Computed values

## ordered MgI1.25Br0.75 in Cm, nanosheet, 1 layer thick
r²SCAN+D3(BJ) results
cleavage energy: 0.18 J/m2